| formula | symmetry | method | remark | Sn3Ge3Se4Te2–Sn3Ge3S4Te2 mixing energy (Cm endmembers as reference) [meV atom⁻¹] |
|---|---|---|---|---|
| Sn3Ge3SeS3Te2 | Cm | r2SCAN50 | doubtful: it includes the strain energy of another functional's geometry | -0.159 |